Calculated properties

When Sc6Ru5As in Immm is calculated with r2SCAN, the intraband plasma frequency is 4.11 eV, the v<sub>F</sub>,rms is 5.73 ×10⁵ m/s, the electrical resistivity times electron MFP is 17.9 ×10⁻¹⁶ Ω m², the minimum unscreened plasma frequency is 2.58 eV, the plasma frequency along the direction where it is highest is 5.88 eV and the electrical resistivity times electron mean free path (ρ·λ) for transport along the best axis is 9.85 ×10⁻¹⁶ Ω m².
We ran r2SCAN on La<sub>7</sub>Pd<sub>3</sub> intermetallic in P6<sub>3</sub>mc and found that its intraband plasma frequency is 1.80 eV, its v<sub>F</sub>,rms is 1.96 ×10⁵ m/s, its electrical resistivity times electron MFP is 31.9 ×10⁻¹⁶ Ω m², its minimum unscreened plasma frequency is 1.60 eV, its plasma frequency along the direction where it is highest is 2.13 eV and its electrical resistivity times electron mean free path (ρ·λ) for transport along the best axis is 22.5 ×10⁻¹⁶ Ω m².
We ran r2SCAN on Ca<sub>4</sub>Cu<sub>2</sub>Ag<sub>5</sub> intermetallic in P2/m and found that its intraband plasma frequency is 4.44 eV, its v<sub>F</sub>,rms is 6.91 ×10⁵ m/s, its electrical resistivity times electron MFP is 18.4 ×10⁻¹⁶ Ω m², its minimum unscreened plasma frequency is 4.06 eV, its plasma frequency along the direction where it is highest is 4.75 eV and its electrical resistivity times electron mean free path (ρ·λ) for transport along the best axis is 17.5 ×10⁻¹⁶ Ω m².
We ran r2SCAN on scandium indium boride (Sc<sub>3</sub>InB<sub>4</sub>) in Pmmm and found that its intraband plasma frequency is 3.99 eV, its v<sub>F</sub>,rms is 4.59 ×10⁵ m/s, its electrical resistivity times electron MFP is 15.7 ×10⁻¹⁶ Ω m², its minimum unscreened plasma frequency is 3.39 eV, its plasma frequency along the direction where it is highest is 4.82 eV and its electrical resistivity times electron mean free path (ρ·λ) for transport along the best axis is 10.4 ×10⁻¹⁶ Ω m².
We ran r2SCAN on zirconium cobalt phosphide (Zr<sub>2</sub>CoP) in P2<sub>1</sub>/m and found that its intraband plasma frequency is 2.30 eV, its v<sub>F</sub>,rms is 2.25 ×10⁵ m/s, its electrical resistivity times electron MFP is 22.5 ×10⁻¹⁶ Ω m², its minimum unscreened plasma frequency is 1.98 eV, its plasma frequency along the direction where it is highest is 2.46 eV and its electrical resistivity times electron mean free path (ρ·λ) for transport along the best axis is 20.0 ×10⁻¹⁶ Ω m².
We ran r2SCAN on Mg<sub>2</sub>AuGa<sub>8</sub> intermetallic in P4/mmm and found that its intraband plasma frequency is 7.53 eV, its v<sub>F</sub>,rms is 10.5 ×10⁵ m/s, its electrical resistivity times electron MFP is 9.63 ×10⁻¹⁶ Ω m², its minimum unscreened plasma frequency is 6.76 eV, its plasma frequency along the direction where it is highest is 7.88 eV and its electrical resistivity times electron mean free path (ρ·λ) for transport along the best axis is 8.97 ×10⁻¹⁶ Ω m².
When Zr2TiPd9 in P4/mmm is calculated with r2SCAN, the intraband plasma frequency is 2.34 eV, the v<sub>F</sub>,rms is 4.21 ×10⁵ m/s, the electrical resistivity times electron MFP is 48.8 ×10⁻¹⁶ Ω m², the minimum unscreened plasma frequency is 1.80 eV, the plasma frequency along the direction where it is highest is 2.57 eV and the electrical resistivity times electron mean free path (ρ·λ) for transport along the best axis is 39.9 ×10⁻¹⁶ Ω m².
We ran r²SCAN+rVV10 on manganese indium tin selenide (MnInSn<sub>2</sub>Se<sub>4</sub>) in P2/m and found that its intraband plasma frequency is 2.40 eV, its v<sub>F</sub>,rms is 4.82 ×10⁵ m/s, its electrical resistivity times electron MFP is 44.7 ×10⁻¹⁶ Ω m², its minimum unscreened plasma frequency is 1.90 eV, its plasma frequency along the direction where it is highest is 2.72 eV and its electrical resistivity times electron mean free path (ρ·λ) for transport along the best axis is 36.0 ×10⁻¹⁶ Ω m².
We ran r2SCAN on W<sub>2</sub>Mn<sub>3</sub>Fe intermetallic in R-3m and found that its intraband plasma frequency is 1.65 eV, its v<sub>F</sub>,rms is 1.40 ×10⁵ m/s, its electrical resistivity times electron MFP is 27.3 ×10⁻¹⁶ Ω m², its minimum unscreened plasma frequency is 1.63 eV, its plasma frequency along the direction where it is highest is 1.68 eV and its electrical resistivity times electron mean free path (ρ·λ) for transport along the best axis is 26.8 ×10⁻¹⁶ Ω m².
When LaY2Ag6 in P6/mmm is calculated with r2SCAN, the intraband plasma frequency is 4.52 eV, the v<sub>F</sub>,rms is 4.94 ×10⁵ m/s, the electrical resistivity times electron MFP is 12.9 ×10⁻¹⁶ Ω m², the minimum unscreened plasma frequency is 3.82 eV, the plasma frequency along the direction where it is highest is 4.83 eV and the electrical resistivity times electron mean free path (ρ·λ) for transport along the best axis is 11.6 ×10⁻¹⁶ Ω m².
When Ca3La2Pt4 in P21/c is calculated with r2SCAN, the intraband plasma frequency is 2.01 eV, the v<sub>F</sub>,rms is 3.36 ×10⁵ m/s, the electrical resistivity times electron MFP is 43.9 ×10⁻¹⁶ Ω m², the minimum unscreened plasma frequency is 1.82 eV, the plasma frequency along the direction where it is highest is 2.25 eV and the electrical resistivity times electron mean free path (ρ·λ) for transport along the best axis is 35.6 ×10⁻¹⁶ Ω m².
We ran r2SCAN on FeNi<sub>4</sub>Pt intermetallic in Cmmm and found that its intraband plasma frequency is 5.88 eV, its v<sub>F</sub>,rms is 4.95 ×10⁵ m/s, its electrical resistivity times electron MFP is 9.07 ×10⁻¹⁶ Ω m², its minimum unscreened plasma frequency is 5.69 eV, its plasma frequency along the direction where it is highest is 5.98 eV and its electrical resistivity times electron mean free path (ρ·λ) for transport along the best axis is 8.01 ×10⁻¹⁶ Ω m².